{"compound": "Na5Cu3(HAsO4)(AsO4)3", "space_group": "P1, #1", "method": "r2SCAN+U", "volume of the unit cell (Z = 1) [Å³]": 358.4, "volume per atom [Å³]": 12.36}